DFT results

[r²SCAN] CaRh2P2 (space group I4/mmm): conventional cell volume = 155.6 Å³, number of formula units Z = 2
[r²SCAN] Cs₇GdO₅ (space group P1): conventional cell volume (13 atoms) = 374.5 Å³, volume per atom = 28.81 Å³
[CHGNet 0.3.0 (machine-learned potential)] NaLiVF₆ (space group P312): conventional cell volume = 108.0 Å³, number of formula units Z = 1, volume per atom = 12.00 Å³
[PET-OMAD-S (machine-learned potential)] BeZnCd4Te6 (space group Cm): conventional cell volume = 738.0 Å³, number of atoms in the cell = 24